Computed values

Ti4AuZn3 (Pmma, no. 51) by r²SCAN → enthalpy of formation -0.30 eV/atom
Ru7Pt (P-6m2) by PET-OMAD-S (machine-learned potential) → enthalpy of formation 0.01 eV/atom
ScGe3O6H3 (R3m, no. 160) by PBEsol → enthalpy of formation -1.43 eV/atom
Ca2SeS2 (C2/m, no. 12) by PET-MAD-S 1.6 (machine-learned potential) → enthalpy of formation -1.77 eV/atom
Zn3As2 (zinc arsenide) (P4_2/nmc, no. 137) by PBE → enthalpy of formation -0.14 eV/atom [experimental value: formation enthalpy = -136 kJ/mol, or -0.282 eV/atom]
C15H16BrNO5 (P-1, no. 2) by r²SCAN+rVV10 → enthalpy of formation -0.20 eV/atom
Ti2SiMoC4 (P3m1) by OFR2 (remark: doubtful: it includes the strain energy of another functional's geometry) → enthalpy of formation -0.08 eV/atom
Sr4As2O (I4mm) by PBEsol+D3 → enthalpy of formation -1.84 eV/atom
La2NiZn (Fm-3m) by PBEsol → enthalpy of formation -0.18 eV/atom
Cu4In3AlSe8 (P1) by r²SCAN → enthalpy of formation -0.60 eV/atom
Ti7Ge (C2/m, no. 12) by r²SCAN → enthalpy of formation -0.17 eV/atom
Li4NAt (Pbcm, no. 57) by r²SCAN → enthalpy of formation -0.68 eV/atom